Simulation summary

Calculations on the V$_\text{Sb}$ defect in ordered GaSb$_{0.125}$As$_{0.875}$ (space group F$\bar{4}$3m) (in the growth that favours it most) with r2SCAN with HSE06 band edges yield a formation energy E$_f$ of the defect with charge +3 for a Fermi level at the top of the valence band of 2.21 eV, a formation energy E$_f$ of the defect with charge +2 for a Fermi level at the top of the valence band of 2.15 eV, a formation energy E$_f$ of the defect with charge +1 for a Fermi level at the top of the valence band of 1.85 eV and a formation energy E$_f$ of the defect with charge 0 for a Fermi level at the top of the valence band of 2.75 eV.

Calculations on InGa2N3 (space group Cc) with r2SCAN (remark: signs depend on the cell's orientation) yield a piezoelectric stress constant (e$_{31}$) of 0.26 C/m², a piezoelectric stress constant (e$_{32}$) of 0.27 C/m², a piezoelectric stress constant (e$_{33}$) of -0.57 C/m² and a piezoelectric stress constant (e$_{35}$) of -0.03 C/m².

With r2SCAN+U shifted to the HSE06 gap, we obtain for CaMnO$_8$Se$_2$ (space group R$\bar{3}$) an ordinary-ray index of refraction at a wavelength of 589 nm of 1.86 and a n$_c$(589 nm) of 1.82.

With r2SCAN, we obtain for Co$_2$Nb$_3$Si (space group Fd$\bar{3}$m) an elastic constant C$_{11}$ of 271 GPa, an elastic constant C$_{12}$ of 169 GPa and an elastic constant C$_{44}$ of 69.3 GPa.

With r2SCAN, we obtain for InLuO$_3$ (space group P6$_3$cm) (at 600 K) a phonon thermal conductivity in the a direction inside one 100 nm grain of 3.0 W/m·K, a grain-interior phonon thermal conductivity parallel to b at 100 nm grain size of 3.0 W/m·K and a lattice thermal conductivity κ$_L$ of an individual 100 nm crystallite along the c axis of 3.3 W/m·K.

With r2SCAN, we obtain for CoPtRhV (space group Pmmm) a magnitude of the V spin magnetic moment with spin-orbit coupling of 1.40 μB, a magnitude of the Co spin magnetic moment with spin-orbit coupling of 1.89 μB, a magnitude of the Rh spin magnetic moment with spin-orbit coupling of 0.44 μB and a total spin mag. moment incl. SO coupling of 0.77 μB per formula unit.

With PBEsol, we obtain for Y2Ni2Si (space group Immm) a frequency of the lowest Γ-point optical mode (negative values denote imaginary frequencies) of 135.7 cm-1, an EPC constant λ of 0.524 and an electron mean free path (EMFP) at 300 K of 3.139 nm.

Calculations on N$_3$Sn$_2$Y (space group I4/mmm) with AM05 (remark: doubtful: it includes the strain energy of another functional's geometry) yield a ΔE$_f$ of -0.4 eV atom⁻¹.

Calculations on In$_5$RhY (space group P4/mmm) with r2SCAN yield a bulk resistivity times mean free path along the axis where the product is largest of 25.4 ×10⁻¹⁶ Ω m².

Calculations on Pd$_2$RhTa (space group P4/mmm) with r2SCAN yield a ΔE$_f$ of -0.5 eV atom⁻¹.

With r2SCAN, we obtain for Rb2HgZn3F12 (space group P21/m) a ⟨q$_{Bader}$⟩(Rb) of 0.93 e, a ⟨q$_{Bader}$⟩(Hg) of 1.54 e, a ⟨q$_{Bader}$⟩(Zn) of 1.64 e and a ⟨q$_{Bader}$⟩(F) of -0.69 e.

With r2SCAN+U, we obtain for Br$_8$CdNa$_2$U (space group P2/m) a m$_e$* along [101] of 9.4 m₀, an electron effective mass along the b axis of 15 m₀ and a m$_e$* along [10$\bar{1}$] of 34 m₀.